DFT results

formula & space group & method & result \\
\hline
YO$_{2}$ & P-1 & r²SCAN & elastic constant (C24) 9.4 GPa; elastic constant (C25) 2.3 GPa; elastic constant (C26) 10.6 GPa; elastic constant (C34) 4.8 GPa; elastic constant (C35) 21.8 GPa; elastic constant (C36) 4.8 GPa \\
Cu2NiF9 & C2 & r2SCAN+U & elastic constant (C46) -24.5 GPa \\
Y$_{2}$Se & P-3m1 & r2SCAN+rVV10 & elastic constant (C11) 115 GPa; elastic constant (C12) 27.1 GPa; elastic constant (C13) 38.0 GPa; elastic constant (C33) 128 GPa; elastic constant (C44) 40.3 GPa; elastic constant (C14) -18.5 GPa \\
HgC$_{3}$NH$_{4}$Cl$_{2}$ & P-1 & r2SCAN+rVV10 & elastic constant (C24) -5.5 GPa; elastic constant (C25) -0.7 GPa; elastic constant (C26) 0.8 GPa; elastic constant (C34) -1.8 GPa; elastic constant (C35) 2.1 GPa; elastic constant (C36) -0.6 GPa \\
YCo4Au3O12 & Im-3 & r2SCAN+U & elastic constant (C11) 432 GPa; elastic constant (C12) 141 GPa; elastic constant (C44) 132 GPa \\
C$_{11}$H$_{7}$N$_{5}$ & Cc & r2SCAN+rVV10 & elastic constant (C11) 32.1 GPa; elastic constant (C12) 16.3 GPa; elastic constant (C13) 4.3 GPa; elastic constant (C22) 29.9 GPa; elastic constant (C23) 3.4 GPa; elastic constant (C33) 21.0 GPa \\
AuBa$_{2}$Se & Pmmn & r2SCAN+rVV10 & elastic constant (C11) 52.6 GPa; elastic constant (C12) 12.4 GPa; elastic constant (C13) 33.4 GPa; elastic constant (C22) 76.7 GPa; elastic constant (C23) 16.6 GPa; elastic constant (C33) 55.2 GPa \\
Bi$_{5}$SrO$_{9}$ & P1 & r2SCAN+rVV10 & elastic constant (C11) 79.2 GPa; elastic constant (C12) 54.1 GPa; elastic constant (C13) 42.8 GPa; elastic constant (C22) 116 GPa; elastic constant (C23) 21.5 GPa; elastic constant (C33) 85.7 GPa \\
ordered MgTe$_{0.75}$Se$_{0.25}$ & P-4m2 & r2SCAN+rVV10 & elastic constant (C11) 64.5 GPa; elastic constant (C12) 24.4 GPa; elastic constant (C13) 35.9 GPa; elastic constant (C33) 49.7 GPa; elastic constant (C44) 19.7 GPa; elastic constant (C66) 8.9 GPa \\
BaRuRhP2 & I-4m2 & r²SCAN & elastic constant (C11) 223 GPa; elastic constant (C12) 87.1 GPa; elastic constant (C13) 51.7 GPa; elastic constant (C33) 126 GPa; elastic constant (C44) 32.7 GPa; elastic constant (C66) 117 GPa \\
Nb(AsF6)F4 & P-1 & r2SCAN+rVV10 & elastic constant (C44) 6.6 GPa; elastic constant (C55) 5.3 GPa; elastic constant (C66) 7.3 GPa; elastic constant (C14) 2.7 GPa; elastic constant (C15) -0.9 GPa; elastic constant (C16) -1.4 GPa \\
RhMn$_{3}$ & I4/mmm & r²SCAN & elastic constant (C11) 174 GPa; elastic constant (C12) 97.2 GPa; elastic constant (C13) 91.1 GPa; elastic constant (C33) 181 GPa; elastic constant (C44) 104 GPa; elastic constant (C66) 110 GPa \\